Simulation summary

When Al2Pd8Zn in Immm, No. 71 is calculated with DFT (r2SCAN), the interband part of Im ε(ω) at a photon energy of 3 eV is 11 and the interband part of Im ε(ω) at a photon energy of 5 eV is 4.8.
We ran hybrid DFT (HSE06) on BaGa2Nb2O12Sr3 in P4/nmm, No. 129 and found that its bandgap calculated with spin–orbit coupling (SOC) is 4.78 eV.